## Sr2CuO2(CO3) (I-42m)
r2SCAN+U results
Curie temperature: 276 K
mean field temperature: 651 K
Curie Weiss temperature: -651 K
magnon bandwidth: 440 meV